At the r2SCAN level, Ca10(PO4)6S [P-3] shows a cell volume V (Z = 1) of 527.7 Å³ and a volume per atom of 12.87 Å³. At the r2SCAN+U+rVV10 level, Co2ClF3 [P2/m, monoclinic] shows a cell volume V of 320.2 Å³ and a number of formula units Z of 4. At the PBE+D3(BJ) level, CsRb3As4O8 [Pm, monoclinic] shows a cell volume of 323.8 Å³ and a number of formula units Z of 1. At the PET-OMat-S (machine-learned potential) level, Mg3TaN3 [Cmcm] shows a volume of the conventional unit cell of 370.5 Å³ and a number of formula units Z of 4. According to r2SCAN, NH4Cl phase III has a conventional cell volume of 56.28 Å³ and a number of atoms in the cell of 6. At the LDA level, BaRh2Si [R-3m, rhombohedral] shows a volume of the unit cell (hexagonal axes) of 240.9 Å³, a number of atoms in the cell of 12 and a volume per atom of 20.07 Å³. At the r2SCAN+rVV10 level, KZr2Te6 [Amm2, orthorhombic] shows a unit cell volume (18 atoms) of 563.4 Å³ and a volume per atom of 31.30 Å³. According to r2SCAN+rVV10, NiIn8As7S32 [C2, monoclinic] has a unit cell volume of 2388 Å³ and a number of atoms in the cell of 96. According to PBEsol, MgLa2Y [P4mm] has a unit-cell volume of 122.6 Å³, a number of atoms in the cell of 4 and a volume per atom of 30.66 Å³. According to MACE-MPA-0 (machine-learned potential), LiZnPS4 [I-4] has a unit-cell volume of 302.4 Å³ and a number of atoms in the cell of 14. According to r2SCAN, WN [P63/mmc, hexagonal] has a unit cell volume (4 atoms) of 40.74 Å³. At the HSE06 level, Sr2RuHgO6 [C2/m, monoclinic] shows a unit cell volume of 278.1 Å³, a number of atoms in the cell of 20 and a volume per atom of 13.90 Å³.